Computed values

hexagonal Y2TiCu6 (space group P6/mmm)
functional: PBEsol
DOS near EF (about ±0.2 eV): 0.835 states/eV per atom